We ran DFT (LDA) on MgSnN2 (P3m1) and found that its conventional cell volume is 56.08 Å³ and its number of atoms in the cell is 4. We ran HSE12s on Co₂B (I4/mcm, No. 140) (remark: doubtful: the cell isn't fully relaxed) and found that its conventional cell volume is 112.1 Å³, its number of atoms in the cell is 12 and its volume per atom is 9.345 Å³.